First-principles data

At the r2SCAN+rVV10 shifted to the HSE06 gap level, Na2TlGdI6 in C2 shows a static refractive index n(0) of 1.90, an electronic dielectric constant of 3.63, a 589 nm refractive index of 1.96, a zero-frequency electronic birefringence Δn(0) of 0.028, a refractive-index anisotropy at 589 nm of 0.032 and an Abbe value of 24. At the r2SCAN+rVV10 shifted to the HSE06 gap level, Rb2SeBr6 in Fm-3m shows a static refractive index n(0) of 2.34, an electronic dielectric constant of 5.45, a 589 nm refractive index of 2.66, an energy at which direct absorption first reaches 1 per micrometre of 2.68 eV, a calculated blueshift of the absorption onset from the bandgap of 0.34 eV and an energy at which direct absorption first reaches 10 per micrometre of 2.72 eV. At the r2SCAN+rVV10 shifted to the HSE06 gap level, C14H14CdN4S2 in P2_1/c shows a static refractive index n(0) of 1.80, an electronic dielectric constant of 3.23, a 589 nm refractive index of 1.85, a zero-frequency electronic birefringence Δn(0) of 0.291, a refractive-index anisotropy at 589 nm of 0.321 and an Abbe value of 23. At the r2SCAN shifted to the HSE06 gap level, Ca2Ir3O8 in C2/m shows a static refractive index n(0) of 2.90, an electronic dielectric constant of 8.43, a 589 nm refractive index of 2.12, a zero-frequency electronic birefringence Δn(0) of 1.382, a refractive-index anisotropy at 589 nm of 0.351 and an energy at which direct absorption first reaches 1 per micrometre of 1.50 eV. At the r2SCAN shifted to the HSE06 gap level, Na2HfTeO6 in R-3 shows a static refractive index n(0) of 1.85, an electronic dielectric constant of 3.43, a 589 nm refractive index of 1.88, a zero-frequency electronic birefringence Δn(0) of 0.005, a refractive-index anisotropy at 589 nm of 0.005 and an Abbe value of 44. According to r2SCAN+rVV10 shifted to the HSE06 gap, C15H11Cl2N3O2S in P-1 has a static refractive index n(0) of 1.82, an electronic dielectric constant of 3.32, a 589 nm refractive index of 1.89, a zero-frequency electronic birefringence Δn(0) of 0.339, a refractive-index anisotropy at 589 nm of 0.393 and an Abbe value of 17. According to r2SCAN shifted to the HSE06 gap, K2Tl3NpO6 in C2/m has a static refractive index n(0) of 2.18, an electronic dielectric constant of 4.75, a 589 nm refractive index of 2.29, a zero-frequency electronic birefringence Δn(0) of 0.069, a refractive-index anisotropy at 589 nm of 0.074 and an energy at which direct absorption first reaches 1 per micrometre of 3.14 eV.